Calculated properties

Task: estimate the r²SCAN+rVV10 and r²SCAN result for I4 S1 Tl6 (P4/mnc).
Answer: effective LO phonon energy ħω_LO 15 meV

Q: What does r²SCAN give for O1 Pr1 Sb1 Zn1 (P4/nmm)?
A: The effective LO phonon energy ħω_LO is 32 meV.

Task: estimate the r²SCAN result for Al1 Bi1 Pt2 Zr2 (I-42d).
Answer: effective LO phonon energy ħω_LO 24 meV

Q: What does r²SCAN give for NiAs-type MgSe?
A: The effective LO phonon energy ħω_LO is 40 meV.

Task: estimate the r²SCAN result for phosgenite (Pb₂(CO₃)Cl₂).
Answer: effective LO phonon energy ħω_LO 28 meV